Computed values

crystal  symmetry  theory  bare plasma frequency ωpl [eV]  √⟨v_F²⟩ [×10⁵ m/s]  resistivity–mean free path product (ρλ) [×10⁻¹⁶ Ω m²]  smallest intraband plasma frequency [eV]  ωp,max [eV]  product of resistivity and electron mean free path along the most favourable axis [×10⁻¹⁶ Ω m²]
Ca2Ir2Sn3  C2/m  r²SCAN  3.87  6.03  21.1  3.32  4.30  18.3
La6Au2Al  Immm  r²SCAN  1.88  1.96  29.6  1.78  1.99  26.7
TiCu2Zn3  P4/mmm  r²SCAN  5.37  6.76  12.3  3.61  6.06  9.76
Sc6InSi2  Immm  r²SCAN  1.59  1.78  39.3  1.42  1.88  28.2
MnPd5Al  P4/mmm  r²SCAN  3.83  4.75  18.3  3.66  3.92  17.7
Sr2AuZn4Al3  P-4m2  r²SCAN  5.29  6.68  13.2  4.40  5.69  11.4
Mg2Ir2AgZn5  P4/mbm  r²SCAN  3.65  6.19  24.8  3.11  4.55  17.7
K4TlPu3Se8  R-3m  r2SCAN+rVV10  1.17  1.17  63.6  0.10  1.43  42.6